Within r²SCAN, BaPtCuAl in R3m is found to have a Pt–Al nearest-neighbor distance of 2.54 Å, a Cu–Al nearest-neighbor distance of 2.57 Å and a Ba–Cu nearest-neighbor distance of 3.19 Å.
Within r2SCAN+U+rVV10, Rb2SrMnBr6 in Fm-3m is found to have a Mn–Br nearest-neighbor distance of 2.66 Å, a Sr–Br nearest-neighbor distance of 2.94 Å and a Rb–Br nearest-neighbor distance of 3.96 Å.
C17H17ClN2O in P-1 was studied in r2SCAN+rVV10, where its H–N nearest-neighbor distance equals 1.02 Å, its C–H nearest-neighbor distance equals 1.08 Å, its C–O nearest-neighbor distance equals 1.24 Å, its C–N nearest-neighbor distance equals 1.35 Å, its nearest-neighbour spacing d(C–C) equals 1.38 Å and its C–Cl nearest-neighbor distance equals 1.74 Å.
Within r²SCAN, ScPdIn2 in I4/mmm is found to have a Pd–In nearest-neighbor distance of 2.77 Å, a Sc–Pd nearest-neighbor distance of 2.88 Å and a Sc–In nearest-neighbor distance of 3.13 Å.
SrMg4Au in Pmma was studied in r²SCAN, where its Mg–Au nearest-neighbor distance equals 2.69 Å and its Sr–Au nearest-neighbor distance equals 3.19 Å.
Within r²SCAN, Na6AmO6 in R-3 is found to have an Am–O nearest-neighbor distance of 2.10 Å and a Na–O nearest-neighbor distance of 2.29 Å.
Within r²SCAN, SrPtWO6 in P312 is found to have a W–O nearest-neighbor distance of 1.93 Å, a Pt–O nearest-neighbor distance of 2.02 Å and a Sr–O nearest-neighbor distance of 2.53 Å.
Cu6InGe in P-6m2 was studied in r²SCAN, where its nearest-neighbour spacing d(Cu–Cu) equals 2.53 Å, its Cu–Ge nearest-neighbor distance equals 2.63 Å and its Cu–In nearest-neighbor distance equals 2.67 Å.
FeTi3V2(PO4)6 in R3 was studied in r2SCAN+U, where its P–O nearest-neighbor distance equals 1.48 Å, its Ti–O nearest-neighbor distance equals 1.86 Å, its Fe–O nearest-neighbor distance equals 2.01 Å and its V–O nearest-neighbor distance equals 2.15 Å.
Within r2SCAN+rVV10, GaGeSe in R-3m is found to have a nearest-neighbour spacing d(Ge–Ge) of 2.39 Å, a Ga–Ge nearest-neighbor distance of 2.42 Å and a Ga–Se nearest-neighbor distance of 2.49 Å.
MnCo2Zn2 in R-3m was studied in r²SCAN, where its nearest-neighbour spacing d(Co–Co) equals 2.42 Å, its Co–Zn nearest-neighbor distance equals 2.46 Å and its Mn–Co nearest-neighbor distance equals 2.53 Å.
BaBi2Ga2O7 in C2 was studied in r²SCAN, where its Ga–O nearest-neighbor distance equals 1.83 Å, its Bi–O nearest-neighbor distance equals 2.08 Å and its Ba–O nearest-neighbor distance equals 2.71 Å.